BaAlGe (space group P6_3/mmc) by r²SCAN+rVV10 -> volume of the unit cell 168.1 Å³, number of atoms in the cell 6
Lu3CuO6 (space group P-1) by HSE06 -> volume of the unit cell (Z = 1) 122.8 Å³
GaSi3Se (space group R3m) by HSE06+D3 -> volume of the unit cell (hexagonal axes) 641.1 Å³, number of atoms in the cell 30, volume per atom 21.37 Å³
K3Ce2PaS6 (space group C2/m) by r²SCAN+rVV10 -> volume of the unit cell (24 atoms) 657.6 Å³
xenon (Xe) (space group Im-3m) by HSE06+D3 -> volume of the unit cell (2 atoms) 146.2 Å³
Zr2RuSi2 (space group Immm) by PBEsol -> volume of the unit cell 164.1 Å³, number of formula units Z 2
CoPt2NiAl4 (space group Amm2) by r2SCAN -> volume of the unit cell (Z = 2) 209.3 Å³, volume per atom 13.08 Å³
Ba4Sr3O2(O2)5 (space group I4/mmm) by HSE06 -> volume of the unit cell 629.3 Å³, number of atoms in the cell 38, volume per atom 16.56 Å³
Ca4CoO5 (space group R-3m) by r²SCAN+U+rVV10 -> volume of the unit cell (hexagonal axes) 762.0 Å³, number of atoms in the cell 60
Nb5Te4 (space group I4/m) by PBEsol -> volume of the unit cell 383.2 Å³, number of formula units Z 2
Cr2O2(TeO3) (space group Ama2) by r²SCAN+U -> volume of the unit cell (32 atoms) 399.0 Å³
BaSc4Ru2Pb (space group Cmcm) by r²SCAN+rVV10 -> volume of the unit cell (32 atoms) 758.7 Å³
Sc2GaN3 (space group P-3m1) by PBEsol -> volume of the unit cell 63.32 Å³, number of atoms in the cell 6
Sc2Ni2Pb (space group Cmmm) by r2SCAN -> volume of the unit cell 179.3 Å³, number of formula units Z 2, volume per atom 17.93 Å³
K2NiF4-type distrontium ruthenate by CHGNet 0.3.0 (machine-learned potential) -> volume of the unit cell (Z = 2) 196.9 Å³
SbClF2 (space group Ama2) by r2SCAN -> volume of the unit cell 349.8 Å³, number of atoms in the cell 16
NaAgC2 (space group P4/mmm) by PBEsol -> volume of the unit cell (Z = 1) 72.95 Å³
B1 yttrium monosulfide by PBEsol -> volume of the unit cell (8 atoms) 162.3 Å³, volume per atom 20.28 Å³
InGaAl2P4 (space group Amm2) by PBEsol -> volume of the unit cell 344.4 Å³, number of formula units Z 2, volume per atom 21.52 Å³
Ga5AlN2As4 (space group P3m1) by r2SCAN -> volume of the unit cell 225.6 Å³, number of formula units Z 1
monoclinic gallium oxide by HSE06+D3 -> volume of the unit cell 206.6 Å³, number of formula units Z 4
ZrPt2SSe5 (space group P3m1) by r²SCAN+D3(BJ) -> volume of the unit cell 199.2 Å³, number of atoms in the cell 9, volume per atom 22.13 Å³
SnCuPF (space group P4/mmm) by r2SCAN -> volume of the unit cell (4 atoms) 68.54 Å³
Ti4AuC2S (space group P-6m2) by r2SCAN -> volume of the unit cell 105.4 Å³, number of atoms in the cell 8, volume per atom 13.18 Å³